LiIn2GaI4 in P2/m was studied in PET-OMat-S (machine-learned potential), where its unit cell volume (Z = 1) equals 301.4 Å³.
Within DFT-r2SCAN, Sn₁₃Ge₄ in Fd-3m is found to have a unit cell volume of 5008 Å³, a number of atoms in the cell of 136 and a volume per atom of 36.82 Å³.
BeCd₃Se₄ in I-42m was studied in DFT-r2SCAN, where its unit cell volume (Z = 2) equals 405.6 Å³.
Within DFT (LDA), monoclinic cesium dihydrogen phosphate in P2₁/m is found to have a unit cell volume of 215.4 Å³ and a number of formula units Z of 2.
Within r2SCAN+D4, CuGaI4 in I-4 is found to have a unit cell volume of 433.0 Å³, a number of atoms in the cell of 12 and a volume per atom of 36.08 Å³.
Within PBE+D3(BJ), NbMoN₂Br₂ in P-6m2 is found to have a unit cell volume (6 atoms) of 91.00 Å³.
CaYC₄ in Cmmm was studied in DFT-HSE06, where its unit cell volume (12 atoms) equals 174.2 Å³.
Within DFT-HSE06, Sn₂Ge₄Si₃C₃ in P1 is found to have a unit cell volume of 215.4 Å³ and a number of atoms in the cell of 12.
beta-titanium was studied in spline MEAM (force field), where its unit cell volume (2 atoms) equals 35.02 Å³ and its volume per atom equals 17.51 Å³.
Within revTPSS, fcc barium is found to have a unit cell volume (4 atoms) of 249.1 Å³.
Within SG4, Na2ScSbSe4 in P2/m is found to have a unit cell volume of 190.9 Å³ and a number of formula units Z of 1.
HfTi2S2Se4 in P3m1 was studied in rev-vdW-DF2, where its unit cell volume equals 195.7 Å³ and its number of atoms in the cell equals 9.
Within DFT-r2SCAN, La₂Al₄SnSi₃ in Amm2 is found to have a unit cell volume of 414.5 Å³, a number of formula units Z of 2 and a volume per atom of 20.73 Å³.
Within DFT-PBEsol, B1 cesium hydride is found to have a unit cell volume (Z = 4) of 243.7 Å³.
Within DFT-PBEsol, InScAlAs₃ in Imm2 is found to have a unit cell volume (Z = 2) of 314.9 Å³.
anapaite (Ca₂Fe(PO₄)₂·4H₂O) was studied in r2SCAN+U, where its unit cell volume (25 atoms) equals 233.5 Å³ and its volume per atom equals 9.340 Å³.